[r2SCAN+U] La2Mo2O9 [Cmc21]: unit-cell volume = 744.1 Å³, number of atoms in the cell = 52
[r2SCAN] Co4Zr3Ge2Si2 [Immm]: cell volume (Z = 2) = 319.4 Å³, volume per atom = 14.52 Å³
[rev-vdW-DF2] Ga2GeSi2Te3 [R3m]: volume of the conventional unit cell (hexagonal axes, 24 atoms) = 672.0 Å³, volume per atom = 28.00 Å³
[r2SCAN] Co3Si [I4/mcm]: unit-cell volume (16 atoms) = 169.4 Å³